crystal; space group; system; method; remark; result
YAlO3; Pnma; Y 3d core level, reference: yttrium, in space group 194; r2SCAN; -; "core-level-to-VBM binding energy difference 155.04 eV; core-electron binding energy shift (ΔCEBE) -0.76 eV; core-level binding energy shift due to initial-state effects -3.15 eV; core-hole screening contribution to the binding energy shift 2.39 eV"
86.4SiO2–13.6Na2O glass (mol%); -; -; r2SCAN+rVV10; "a learned potential made the glass; the cells have voids"; "harmonic lattice specific heat CV at 100 K 0.313 J/(g K); harmonic lattice specific heat CV at 150 K 0.468 J/(g K); harmonic lattice specific heat CV at 200 K 0.593 J/(g K); harmonic lattice specific heat CV at 250 K 0.695 J/(g K); harmonic lattice specific heat CV at 300 K 0.779 J/(g K); harmonic lattice specific heat CV at 400 K 0.908 J/(g K)"
Ca4S3Se; P4/mmm; at 1.5 GPa; r2SCAN; -; "min. optical phonon freq. at Γ (imag. as negative) 76.95 cm^-1; mean high-frequency relative permittivity 4.763; isotropically averaged refractive index n(λ → ∞) 2.183; refractive index difference ne − no -0.003"
Ba2Au3As; No. 69; -; r2SCAN; -; "EFG Vzz (As) -15.9 ×10²¹ V/m²; EFG asymmetry (As) 0.04; As quadrupolar coupling magnitude 119 MHz; frequency of the uppermost As NQR line 59.6 MHz"
Gd2YMg3RhIr2; No. 38; Gd-155 Mossbauer data; r2SCAN; -; "δ(Gd) relative to the SmPd3 source 0.13 mm/s; nuclear quadrupole coupling constant of gadolinium 2.87 mm/s; EFG Vzz (Gd) 6.51 ×10²¹ V/m²; EFG asymmetry (Gd) 0.63"
Li2ZnGeSe4; Pc; -; r2SCAN; -; bulk modulus 37 GPa
SrMg2WN4; No. 31; -; r2SCAN; -; electronic band gap at the r2SCAN level without SOC 3.27 eV
V3IrN; No. 63; -; r2SCAN; -; electronic density of states at the Fermi level N(EF) 0.76 per eV per atom